cristobalite-like GeSe2 (I-42d) was studied in HSE06, where its calculated minimum direct energy gap equals 2.72 eV and its calculated E_g (with SOC) equals 2.31 eV. Experiment gives GeSe2 (P21/c) a band gap of 2.5 eV (crystalline). Experiment gives GeSe2 (amorphous) an optical gap of 2.24 eV (298 K, approximate). Within r²SCAN, orthorhombic Dy2Rh3Sn5 (Cmc21) is found to have a heat of formation of -0.76 eV atom⁻¹. Within BEEF-vdW, rhombohedral Sn2BiSbTe5 (R3m) is found to have a V/N of 36.5 Å³/atom. orthorhombic MoCrRh4 (Amm2) was studied in r2SCAN with spin–orbit coupling, where its MCA constant equals 0.34 MJ/m³ and its magnetocrystalline energy equals 0.17 meV per magnetic atom. orthorhombic Sc3AsP (Pmmn) was studied in r²SCAN, where its EFG tensor eigenvalue V_zz for As equals 7.60 ×10²¹ V/m², its As quadrupolar asymmetry parameter η_Q equals 0.23, its absolute value of eQV_zz/h at the arsenic nucleus equals 57.1 MHz, its maximum arsenic nuclear quadrupole resonance (NQR) frequency equals 28.8 MHz, its EFG tensor eigenvalue V_zz for P equals 2.32 ×10²¹ V/m² and its P quadrupolar asymmetry parameter η_Q equals 0.26. Within r²SCAN, orthorhombic NbCrCo (Imma) is found to have a calculated VBM–CBM gap of 0.00 eV. Within r2SCAN with spin–orbit coupling, BaAl2As2 (P21/c) is found to have a valence-band spin-splitting energy of 0.00 meV, a linear-in-k valence-band spin-splitting parameter of 0.00 eV Å, a CB spin splitting of 0.00 meV and a CB spin-splitting coefficient α of 0.00 eV Å. triclinic C9H10ClNO2 (P-1) was studied in r2SCAN+rVV10, where its 2p orbital population per N atom (occupied states) equals 3.4, its DOS-weighted average of E − E_VBM over occupied N 2p states equals -7.16 eV, its 3p orbital population per Cl atom (occupied states) equals 5.7 and its DOS-weighted average of E − E_VBM over occupied Cl 3p states equals -1.17 eV.